formula, space group, method, result
tetragonal HfVW, "P4/nmm, #129", vdW-DF2, cell volume V 108.5 Å³; number of atoms in the cell 6
hexagonal YCdGa, "P6_3mc, #186", DFT-LDA, cell volume V 125.3 Å³; number of atoms in the cell 6; volume per atom 20.89 Å³
orthorhombic Mg2(PO4)(OH), "Pnma, #62", r²SCAN, volume of the unit cell (36 atoms) 373.7 Å³
Sr5Ge2Po2, Cmce, r²SCAN, unit cell volume (36 atoms) 1238 Å³